{"compound": "SrMg", "space_group": "#221", "method": "GGA-PBEsol", "cell volume [Å³]": 70.66, "number of atoms in the cell": 2}
{"compound": "AgPb2AuI6", "space_group": "Pm", "method": "r2SCAN+rVV10", "cell volume (Z = 1) [Å³]": 376.3}
{"compound": "Au₂Al₂Se₃S", "space_group": "#6", "method": "r2SCAN+rVV10+SOC", "cell volume [Å³]": 196.0, "number of formula units Z": 1}
{"compound": "HfSnO₄", "space_group": "#141", "method": "r²SCAN", "cell volume [Å³]": 311.8, "number of formula units Z": 4}
{"compound": "α-NbO2", "space_group": "I41/a", "method": "HSE06+D3", "cell volume [Å³]": 1096, "number of formula units Z": 32}
{"compound": "Au₆Si", "space_group": "#148", "method": "HSE", "cell volume (hexagonal axes) [Å³]": 362.9, "number of atoms in the cell": 21}
{"compound": "Th2S3", "space_group": "Pnma", "method": "HSE", "cell volume (20 atoms) [Å³]": 462.6}
{"compound": "Li₂AcAlSe₃S", "space_group": "#8", "method": "PET-OMat-S+D3(BJ) (machine-learned potential)", "cell volume [Å³]": 352.7, "number of atoms in the cell": 16}
{"compound": "NiCu₂Zn", "space_group": "#123", "method": "PET-OMat-S (machine-learned potential)", "cell volume [Å³]": 47.67, "number of formula units Z": 1}
{"compound": "In3AlN4", "space_group": "P-43m", "method": "GFN1-xTB (tight binding)", "cell volume (8 atoms) [Å³]": 127.8}
{"compound": "SrYIr₄", "space_group": "#216", "method": "HISS", "cell volume (Z = 4) [Å³]": 433.4}
{"compound": "zincblende CdS", "method": "GGA-PBEsol", "cell volume (Z = 4) [Å³]": 198.5, "volume per atom [Å³]": 24.81}